Computed values

Q: What does r2SCAN+U give for Dy₂Co(SO₄)₂(TeO₃)₂ [P1̄, no. 2]?
A: The mean Bader basin volume (Dy) is 13.2 Å³, the mean Bader basin volume (Co) is 8.8 Å³, the mean Bader basin volume (Te) is 19.2 Å³, the mean Bader basin volume (S) is 3.5 Å³ and the mean Bader basin volume (O) is 14.6 Å³.

Q: What does HSE06 with spin–orbit coupling give for free carriers (electrons) in sodium indium double tungstate [P2/c, no. 13] (remark: The electrons are so heavy that they may hop rather than move in bands, which the calculation assumes)?
A: The Seebeck coefficient at 600 K (doping 1e+18 per cm³) is -808 μV/K, the Seebeck coefficient at 600 K (doping 1e+19 per cm³) is -609 μV/K, the Seebeck coefficient at 600 K (doping 1e+20 per cm³) is -411 μV/K and the Seebeck coefficient at 600 K (doping 1e+21 per cm³) is -209 μV/K.

Q: What does r2SCAN give for Pd₆Au₂Sb [C2/m, no. 12]?
A: The electrons per atom (filled shells, Sb 5p) is 3.1 and the band centre from the Fermi level (filled shells, Sb 5p) is -4.87 eV.

Q: What does r2SCAN with spin–orbit coupling give for free carriers (electrons) in Ti₃SnO₈ [Immm, no. 71]?
A: The Seebeck coefficient at 900 K (doping 1e+18 per cm³) is -754 μV/K, the Seebeck coefficient at 900 K (doping 1e+19 per cm³) is -556 μV/K, the Seebeck coefficient at 900 K (doping 1e+20 per cm³) is -360 μV/K and the Seebeck coefficient at 900 K (doping 1e+21 per cm³) is -182 μV/K.